{"formula": "Pd6FeSc", "sg": "P4/mmm", "xc": "r²SCAN", "largest site-resolved magnetic moment [μ_B]": 3.59, "Js [T]": 0.43, "modulus of the electron spin polarization P(EF) [%]": 17, "energy by which FM order is favored over the best competing order [meV per magnetic atom]": 43}
{"formula": "AlBiO3", "sg": "P21/m", "xc": "r²SCAN", "Hill shear modulus [GPa]": 45.99, "Hill-averaged Young's modulus [GPa]": 115.2, "Poisson's ratio (Voigt–Reuss–Hill average)": 0.253, "longitudinal wave speed cL in a polycrystal [km s⁻¹]": 4.396, "polycrystalline transverse sound velocity [km s⁻¹]": 2.529}
{"formula": "TaYbSr2O6", "sg": "P21/c", "xc": "r²SCAN", "ρ [g/cm3]": 7.51}
{"formula": "WMoC2", "sg": "Pmm2", "case": "(001) surface", "xc": "the study of adsorption in HSE06 (starting from r2SCAN's structures)", "Ead of H using HSE06 [eV]": -1.70, "Ead of N using HSE06 [eV]": -1.91, "hydrogen adsorption energy minus nitrogen adsorption energy with the HSE06 hybrid functional [eV]": 0.21}
{"formula": "TlGeIBr2", "sg": "Cm", "xc": "r2SCAN+rVV10", "electron effective mass me* at 4° from c [m_e]": 0.073, "electron effective mass m* along a direction tilted 4° from the reciprocal axis a* [m_e]": 0.98, "electron effective mass along b [m_e]": 1.1}
{"formula": "Ag2Br4Cl", "sg": "C2/m", "xc": "r2SCAN+rVV10", "ΔEf [eV per atom]": -0.29}
{"formula": "Er2NdNa3Te6", "sg": "C2/m", "xc": "r2SCAN+rVV10", "remark": "4f levels left out", "distance to the convex hull [meV atom⁻¹]": 3, "ρ [g/cm3]": 5.81, "formation energy with SOC [eV per atom]": -1.544}
{"formula": "NiPt4", "sg": "I4/mmm", "xc": "HISS", "remark": "doubtful", "degree of spin polarisation around EF [%]": -52.41}
{"formula": "Ce3S4", "sg": "I-43d", "xc": "r²SCAN", "atomic volume [A^3/atom]": 23.4}
{"formula": "AgErTe2", "sg": "P-421m", "xc": "r2SCAN+rVV10", "11 component of the elastic stiffness tensor in Voigt notation [GPa]": 73.2, "12 component of the elastic stiffness tensor in Voigt notation [GPa]": 35.8, "13 component of the elastic stiffness tensor in Voigt notation [GPa]": 40.6, "33 component of the elastic stiffness tensor in Voigt notation [GPa]": 68.2, "44 component of the elastic stiffness tensor in Voigt notation [GPa]": 29.1, "66 component of the elastic stiffness tensor in Voigt notation [GPa]": 40.5}
{"formula": "C7H4ClFO", "sg": "P21/c", "xc": "r2SCAN+rVV10", "dNN(C–H) [Å]": 1.08, "dNN(C–O) [Å]": 1.19, "dNN(C–F) [Å]": 1.35, "nearest-neighbour C–C distance [Å]": 1.38, "dNN(C–Cl) [Å]": 1.81}
{"formula": "Sr(OH)I·4H2O", "sg": "P-1", "xc": "r2SCAN+rVV10", "distance to the convex hull [meV atom⁻¹]": 0.0, "cohesive energy Ec [eV per atom]": 3.76, "ρ [g/cm3]": 2.88, "formation energy with SOC [eV per atom]": -1.340}
{"formula": "Cu2Mg4Y", "sg": "P42/mnm", "xc": "r²SCAN", "atomic volume [A^3/atom]": 20.2}
{"formula": "Pt2MnTi", "sg": "I4/mmm", "xc": "r²SCAN", "lowest Γ-point phonon frequency excluding acoustic modes (imaginary reported as negative) [cm⁻¹]": 96.39}
{"formula": "CoAg6", "sg": "R-3", "xc": "MACE-MPA-0 (machine-learned potential)", "atomic volume [A^3/atom]": 17.1}
{"formula": "Cs7NaSi8", "sg": "Pa-3", "xc": "r2SCAN with spin–orbit coupling", "valence-band spin splitting Δv [meV]": 0.00, "linear spin-splitting coefficient for holes [eV Å]": 0.00, "SOC-induced conduction-band spin splitting [meV]": 0.00, "conduction band spin splitting parameter αc [eV Å]": 0.00}